r²SCAN run on Cu₂NiO₃ (Pmmn, No. 59), (011) surface (remark: may be polar) finished: specific surface energy = 0.9 J m⁻²
GGA-PBEsol run on Au₅F₈La (I-4m2, No. 119), in the unit cell of LaAg₅F₈ finished: softest optical mode frequency at q = 0 (negative if unstable) = -135.2 cm-1
r²SCAN+rVV10 with HSE06 band edges run on DyNaSe₂ (R-3m, No. 166), substitutional Mg impurity at the Dy site, in the growth regime where the defect forms most readily (remark: further charges may be stable) finished: formation energy (EF = Eg/2) = -0.20 eV
r²SCAN run on LaPtRhSb₂ (P4/nmm, No. 129) finished: La 5d projected DOS at the Fermi level (states/eV per La atom) = 0.45, La 4f projected DOS at the Fermi level (states/eV per La atom) = 0.083, Pt 5d projected DOS at the Fermi level (states/eV per Pt atom) = 0.19, Rh 4d projected DOS at the Fermi level (states/eV per Rh atom) = 0.54, Sb 5s projected DOS at the Fermi level (states/eV per Sb atom) = 0.046, Sb 5p projected DOS at the Fermi level (states/eV per Sb atom) = 0.26
r²SCAN run on Na₃Se₆Ti₂V (C2/m, No. 12) finished: Js = 0.18 T
r²SCAN run on Sc₀.₅V₀.₅B₂ (P6/mmm, No. 191), random solid solution finished: V/N = 9 Å3/atom
r²SCAN+rVV10 run on Cl₂HNO₄S₂ (P2₁/c, No. 14) finished: ΔE_hull = 94 meV per atom, E_coh per atom = 3.51 eV atom⁻¹, ρ_calc = 2.22 g/cc
GGA-PBEsol run on HfSi₂TiW₂ (Amm2, No. 38) finished: V/N = 15 Å3/atom
r²SCAN run on MnSi₂Y₂ (C2/m, No. 12) finished: bulk modulus K = 88 GPa
r²SCAN run on Ta10W (C2/m) finished: plasma frequency ωp = 6.26 eV, Fermi-surface rms average of vF = 4.92 ×10⁵ m/s, ρ0 × λ = 6.78 ×10⁻¹⁶ Ω m², smallest principal plasma frequency = 6.16 eV, ωp,max = 6.39 eV, electrical resistivity times electron mean free path (ρ·λ) for transport along the best axis = 6.71 ×10⁻¹⁶ Ω m²
r²SCAN run on RbScHBP2O9 (P-1) finished: Froehlich coupling parameter of the electron polaron = 13.5, hole Fröhlich coupling constant = 9.13, mean polar LO phonon energy = 72 meV
r²SCAN run on SrSnO3 (Imma), (121) surface, ending in 2 O over O, from the bulk band edges finished: conduction band minimum below the vacuum level = 4.3 eV
r²SCAN with HSE06 band edges run on BaZr4(PO4)6 (R-3), Tm on Ba's site finished: no-phonon line energy for hole trapping by the defect in charge state 0 = 5.38 eV, relaxation energy E_rel (hole capture, initial charge 0) = 0.90 eV, mean energy of the phonons coupled to hole capture by a centre of charge 0 = 79 meV, classical hole capture barrier from the configuration coordinate diagram (initial charge 0) = 5.56 eV, peak emission energy Eem for hole capture at charge 0 (if radiative) = 4.48 eV, free-to-bound emission linewidth at 300 K (hole capture in charge state 0) = 0.66 eV
r²SCAN run on Pu2C3-type C₃Yb₂ finished: bulk modulus K = 96 GPa
r²SCAN+rVV10 with HSE06 band edges run on BaGeS₄Si (P2₁/m, No. 11), substitutional La impurity at the Ba site, in the growth regime where the defect forms most readily (remark: further charges may be stable) finished: formation energy (EF = Eg/2) = 0.87 eV
r²SCAN run on Cs3RbCd2Sn2 (Pm) finished: principal component of the electric field gradient at the rubidium site = -1.80 ×10²¹ V/m², Rb quadrupolar asymmetry parameter ηQ = 0.51, magnitude of the Rb quadrupole coupling constant = 5.82 MHz, highest ν_NQR(Rb) = 3.03 MHz, principal component of the electric field gradient at the cadmium site = -24.9 ×10²¹ V/m², Cd quadrupolar asymmetry parameter ηQ = 0.28
HSE run on cubic As₂Mg₃ (Ia-3, No. 206), substitutional Al impurity at the Mg site finished: E(+/0) - E_VBM = 2.02 eV, E_CBM - E(+/0) = 0.03 eV
HSE run on Ge₄NbTi (F222, No. 22) finished: electronic density of states near the Fermi level (within about 0.2 eV) = 0.268 states/eV per atom, Voigt–Reuss–Hill shear modulus = 106.3 GPa, VRH Young's modulus = 255.6 GPa, Poisson's ratio (Voigt–Reuss–Hill average) = 0.202, longitudinal sound speed in the polycrystalline material = 6.145 km/s, vt (polycrystal) = 3.754 km/s
r²SCAN+rVV10 run on Y6P2Te3S (C2/m) finished: N(EF) including spin-orbit coupling = 0.37 per eV per atom
r²SCAN run on Ba6NiAgAu2 (R3) finished: mean Bader effective charge QB of Ba = 0.99 e, mean Bader effective charge QB of Ni = -1.61 e, mean Bader effective charge QB of Ag = -1.28 e, mean Bader effective charge QB of Au = -1.52 e
r²SCAN run on Mo₄V₃ (R-3, No. 148) finished: optical dielectric constant (real part, 633 nm) = -1.3, imaginary part of the dielectric constant at a wavelength of 633 nm = 28
r²SCAN run on Ca₂CuO₃ (Immm, No. 71), (001) surface, outermost layer O, subsurface Ca, from the bulk band edges finished: conduction band minimum below the vacuum level = 2.1 eV
r²SCAN+rVV10 run on CdCl₂ (0001) on Si (111) finished: shortest interatomic distance across the interface = 3.68 Å
r²SCAN+SOC run on Sc6RuTe2 (P31m), Y substituting for Sc (11-fold site), 1 in 18 (remark: doubtful: it includes the strain energy of another functional's geometry) finished: substitution energy = -0.2 eV
r²SCAN+U run on MoNi₃O₁₀Te₂ (P2₁2₁2₁, No. 19) finished: hole effective mass along a = 16 mₑ, hole effective mass along the b axis = 38 mₑ
r²SCAN+rVV10 run on AsSc₅Te₅ (C2/m, No. 12) finished: single-crystal elastic constant C11 = 120 GPa, single-crystal elastic constant C12 = 20.7 GPa, single-crystal elastic constant C13 = 35.8 GPa, single-crystal elastic constant C22 = 152 GPa, single-crystal elastic constant C23 = 22.2 GPa, single-crystal elastic constant C33 = 119 GPa
r²SCAN run on YZn₁₀Zr (Pmmm, No. 47) finished: resistivity × MFP, worst axis = 22.1 ×10⁻¹⁶ Ω m²
GGA-PBEsol run on Bi₂O₃ (R-3c, No. 167) finished: softest optical mode frequency at q = 0 (negative if unstable) = 78.53 cm-1, ε∞ (isotropic average) = 7.258, orientationally averaged refractive index in the long-wavelength limit = 2.694, signed birefringence (nε − nω) = -0.044 [measured: Bi2O3 (monoclinic, P21/c): refractive index = 2.45 (at 589 nm, only one index listed)]
r²SCAN+rVV10 run on S₃SeTi₂ (R-3m, No. 166) finished: single-layer strain on separation from the parent crystal = 0.0 %, interlayer d-spacing of the bulk = 6.05 Å, nearest atom-pair distance across the interlayer gap = 3.66 Å
r²SCAN+rVV10 run on La6Pt2Se3S (C2/m) finished: C_abs/V of a small sphere in water (400–700 nm) = 13 μm²/μm³, C_abs/V of a small sphere in water (700–1350 nm) = 16 μm²/μm³
r²SCAN run on V6W5Ru (Immm) finished: V 3d electron count per atom (filled states) = 3.9, DOS-weighted average of E − EF over occupied V 3d states = -1.85 eV, W 5d electron count per atom (filled states) = 5.1, DOS-weighted average of E − EF over occupied W 5d states = -2.33 eV, Ru 4d electron count per atom (filled states) = 7.2, DOS-weighted average of E − EF over occupied Ru 4d states = -3.01 eV
r²SCAN run on IrSm₃ (Pnma, No. 62) finished: plasma frequency ωp = 1.89 eV, Fermi-surface rms average of vF = 2.04 ×10⁵ m/s, ρ0 × λ = 30.3 ×10⁻¹⁶ Ω m², smallest principal plasma frequency = 1.88 eV, ωp,max = 1.90 eV, electrical resistivity times electron mean free path (ρ·λ) for transport along the best axis = 29.8 ×10⁻¹⁶ Ω m²